First-principles data

When Sc₂AlN₃ (Pmmm, #47) is calculated with r²SCAN, the formation energy is -1.84 eV/atom.
We ran r²SCAN on Sc₅Mg₂Hf (I4/mmm, #139) and found that its formation energy is 0.00 eV/atom.
When Ce₂ZrO₆ (P3̄m1, #164) is calculated with r2SCAN+rVV10, the formation energy is -3.74 eV/atom.
We ran r2SCAN+rVV10 on Cs₂PbCl₆ (Fm3̄m, #225) and found that its formation energy is -1.69 eV/atom.